Computed values

crystal	symmetry	case	theory	remark	result	measured
SrCuScS3	Cmcm, No. 63	-	DFT (r2SCAN)	-	mean Bader atomic volume of strontium 18.2 Å^3; mean Bader atomic volume of copper 12.4 Å^3; mean Bader atomic volume of scandium 10.1 Å^3; mean Bader atomic volume of sulfur 26.5 Å^3	-
TiSe3	P21/m	-	r²SCAN+rVV10	-	magnetization M 0.0 μB/atom	-
La6Sb2As3Te	C2/m, No. 12	-	r²SCAN+rVV10	-	mean Bader atomic volume of lanthanum 23.7 Å^3; mean Bader atomic volume of antimony 43.4 Å^3; mean Bader atomic volume of arsenic 36.7 Å^3; mean Bader atomic volume of tellurium 42.3 Å^3	-
type-I clathrate Si	Pm-3n	(100) surface, ending in half a plane of Si over 2 Si	DFT (r2SCAN)	-	surface energy σ 1.3 J m⁻²	Si (diamond, Fd-3m): surface energy = 1.36 J/m² (single crystal, (100) face)
TaNbZn2	P4/mmm	-	DFT (r2SCAN)	-	abs(CQ) for Nb 55.0 MHz; max. NQR freq. (Nb) 9.16 MHz; electric field gradient Vzz at Zn -5.08 ×10²¹ V/m²; electric field gradient asymmetry η at the zinc nucleus 0.00; abs(CQ) for Zn 15.0 MHz; max. NQR freq. (Zn) 4.50 MHz	-
Co3Sn(PO4)4	Pm, No. 6	-	r²SCAN+U	-	magnetization M 0.0 μB/atom	-
sphalerite-type CdTe	-	sodium substituting for cadmium complexed with phosphorus substituting for tellurium	hybrid DFT (HSE06)	-	(2-/1-) CTL above the VBM 1.08 eV; (2-/1-) CTL below the CBM 0.43 eV	-
non-crystalline silicon-nitrogen (75 at.% Si and 25 at.% N, density 2.448 g/cm³)	-	-	r²SCAN with HSE06's shift	a learned potential made the glass; this method failed a lab check: refractive index	refractive index (633 nm) 3.581	-
LaY2Co6	P6/mmm, No. 191	-	DFT (r2SCAN)	-	electric field gradient Vzz at Co 3.09 ×10²¹ V/m²; electric field gradient asymmetry η at the cobalt nucleus 0.52; abs(CQ) for Co 31.4 MHz; max. NQR freq. (Co) 6.53 MHz	-
RbKAu2S2	Amm2	-	DFT (r2SCAN)	-	total (electronic + ionic) dielectric constant 9	-
C14H16N2NiO6	P21/c, No. 14	-	r²SCAN+rVV10	-	hole effective mass at 2° from the a axis 9.4 mₑ; b-axis hole effective mass 16 mₑ	-
NbMnB2	Pnma, No. 62	-	r²SCAN+SOC	-	Nb orbital moment for magnetization along the a axis 0.000 Bohr magnetons	-